Simulation summary

| Compound | Space group | Case | Functional | Mean binding energy of the H atoms taken up on filling [eV] |
|---|---|---|---|---|
| CaRh2 | Fd-3m | element: H | DFT-r2SCAN | 0.38 |